Simulation summary

compound & symmetry & functional & remark & result \\
\hline
Tl3VS4 & I-43m & DFT (LDA) & - & conventional cell volume (Z = 2) 391.7 Å³; volume per atom 24.48 Å³ \\
tetragonal diiron boride & I4/mcm & DFT (LDA) & - & conventional cell volume 98.80 Å³; number of atoms in the cell 12 \\
triclinic Sn₁₇Te₇S₂₄Cl₂₀ & P1 & r²SCAN+rVV10 & - & conventional cell volume 1944 Å³; number of formula units Z 1; volume per atom 28.59 Å³ \\
cotunnite hafnium oxide & Pnma & DFT-r2SCAN & - & conventional cell volume 118.9 Å³; number of formula units Z 4 \\
orthorhombic YMoO₃ & Pnma & PET-OMat-S (machine-learned potential) & not the ground state & conventional cell volume 256.1 Å³; number of atoms in the cell 20 \\
monoclinic CdMnSe₂ & Cm & DFT-PBEsol & - & conventional cell volume (8 atoms) 206.6 Å³ \\
orthorhombic CaZn₃In & Fmm2 & DFT-PBEsol & - & conventional cell volume 401.2 Å³; number of formula units Z 4; volume per atom 20.06 Å³ \\
CuPt-ordered AlGaAs₂ & - & DFT-r2SCAN & - & conventional cell volume (hexagonal axes) 273.8 Å³; number of formula units Z 3 \\
monoclinic RbKLiAs & P2₁/m & DFT-PBEsol & - & conventional cell volume 249.4 Å³; number of formula units Z 2 \\
W3Ge2Si4 & C2/m & PET-MAD-S 1.6 (machine-learned potential) & - & conventional cell volume 250.4 Å³; number of atoms in the cell 18 \\
triclinic FeP₃N₆ & P1 & r²SCAN+rVV10 & - & conventional cell volume 115.4 Å³; number of atoms in the cell 10 \\
half-Heusler ScPdSb & F-43m & DFT-PBEsol & - & conventional cell volume (Z = 4) 249.3 Å³; volume per atom 20.77 Å³ \\
triclinic CuRuF₆ & P1̄ & r²SCAN+U & - & conventional cell volume 99.20 Å³; number of atoms in the cell 8 \\
cubic WAl & Fd3̄m & SevenNet-0 (machine-learned potential) & - & conventional cell volume (16 atoms) 252.7 Å³; volume per atom 15.80 Å³ \\
trigonal Mg₆S₅Te & P3m1 & DFT-PBEsol & - & conventional cell volume (12 atoms) 288.7 Å³; volume per atom 24.06 Å³ \\
cubic Sc₂RuAu & Fm3̄m & optB86b-vdW & - & conventional cell volume (16 atoms) 280.8 Å³; volume per atom 17.55 Å³ \\
tetragonal Ga₄PN₂Sb & I4̄2m & PBE+D3(BJ) & - & conventional cell volume (Z = 2) 278.0 Å³ \\
bcc iron & Im3̄m & MEAM (force field) & - & conventional cell volume (2 atoms) 23.48 Å³ \\
orthorhombic CsLaZnTe₃ & Cmcm & DFT-r2SCAN & - & conventional cell volume (24 atoms) 953.5 Å³ \\
rhombohedral HgAl₄Sb₄S & R3m & DFT-HSE06 & - & conventional cell volume (hexagonal axes, Z = 3) 860.8 Å³ \\
HfNbN2 & Imma & DFT-PBEsol & - & conventional cell volume (Z = 8) 349.8 Å³; volume per atom 10.93 Å³ \\
hexagonal Ir₂ZnB & P6₃/mmc & DFT-r2SCAN & - & conventional cell volume 98.16 Å³; number of atoms in the cell 8 \\
cubic zinc sulfide & - & PET-MAD-S 1.6 (machine-learned potential) & - & conventional cell volume 156.6 Å³; number of atoms in the cell 8 \\
Cs2Au3Sn & Pmma & DFT-r2SCAN & - & conventional cell volume (12 atoms) 376.7 Å³ \\
tetragonal RuPt₃Al₄ & P4/mmm & DFT-r2SCAN & - & conventional cell volume (Z = 1) 112.2 Å³ \\
trigonal K₂PtC₂ & P3̄m1 & DFT-r2SCAN & - & conventional cell volume 118.6 Å³; number of formula units Z 1; volume per atom 23.72 Å³ \\
ScNbO4 & P21/c & DFT-r2SCAN & - & conventional cell volume 142.7 Å³; number of formula units Z 2 \\
K3Ca2U3S8 & R-3m & DFT-r2SCAN & - & conventional cell volume (hexagonal axes) 1255 Å³; number of atoms in the cell 48 \\
tetragonal K₃BP₂ & P4₂/mnm & DFT-r2SCAN & - & conventional cell volume 379.2 Å³; number of atoms in the cell 12 \\
orthorhombic AcO(NO₃) & Pmmn & DFT-r2SCAN & - & conventional cell volume (12 atoms) 167.5 Å³ \\
monoclinic SrCd₂Br₆ & C2/m & r²SCAN+rVV10 & - & conventional cell volume 615.4 Å³; number of formula units Z 2 \\
TaNbN2 & Cm & DFT-PBE & - & conventional cell volume 175.4 Å³; number of formula units Z 4; volume per atom 10.96 Å³ \\